DFT results

r2SCAN + spin-orbit coupling run on Ti2CrNi (P4/mmm) finished: orbital moments (spins along c, Ni) = 0.001 μB, orbital moments (spins along a, Ni) = 0.003 μB